Simulation summary

| Compound | Symmetry | Case | Functional | Result |
|---|---|---|---|---|
| Ti$_3$Ni$_{12}$Sn | P4/mmm | - | DFT (r2SCAN) | energy above the convex hull 5 meV atom⁻¹; cohesive energy 4.95 eV/atom; D(E$_F$) 0.11 per eV per atom; bare Sommerfeld coefficient 4.2 mJ/(mol K²); density 8.60 g cm⁻³; formation energy E$_f$ calculated with spin–orbit coupling (SOC) -0.378 eV/atom |
| Fr$_2$CaH$_4$ | I4/mmm | - | DFT (r2SCAN) | S$_{vib}$ at 50 K 49.0 J/(mol K); S$_{vib}$ at 100 K 90.3 J/(mol K); S$_{vib}$ at 200 K 146.3 J/(mol K); S$_{vib}$ at 298 K 189.7 J/(mol K); S$_{vib}$ at 600 K 287.0 J/(mol K); S$_{vib}$ at 1000 K 368.9 J/(mol K) |
| HfNbC | Pmn2$_1$ | - | PBEsol+DMFT | Sommerfeld coefficient γ 2.844 mJ/(mol K²) |
| La$_{11}$Pd$_4$Ag$_9$ | Cmmm | - | DFT (r2SCAN) | energy above the convex hull 16 meV atom⁻¹; cohesive energy 4.01 eV/atom; D(E$_F$) 0.79 per eV per atom; bare Sommerfeld coefficient 44.9 mJ/(mol K²); density 7.78 g cm⁻³ |
| Au$_7$P$_{10}$I | P$\bar{3}$1m | - | DFT (r2SCAN) | heat capacity at 50 K and constant volume 157 J/(mol K); heat capacity at 100 K and constant volume 239 J/(mol K); heat capacity at 200 K and constant volume 346 J/(mol K); heat capacity at 298 K and constant volume 392 J/(mol K); heat capacity at 600 K and constant volume 434 J/(mol K); heat capacity at 1000 K and constant volume 443 J/(mol K) |
| (110)-oriented MgPtNiAl surface | F$\bar{4}$3m | 4.3 Å thick film | PBEsol+DMFT | Sommerfeld coefficient γ 5.876 mJ/(mol K²) |
| B2 TiCo | - | (110) biaxial strain, ε = +2% | PBEsol+DMFT | Sommerfeld coefficient γ 11.162 mJ/(mol K²) |
| BaMg$_2$Ag$_2$ | I4/mmm | - | DFT (r2SCAN) | energy above the convex hull 14 meV atom⁻¹; cohesive energy 2.45 eV/atom; D(E$_F$) 0.50 per eV per atom; bare Sommerfeld coefficient 5.95 mJ/(mol K²); density 5.02 g cm⁻³ |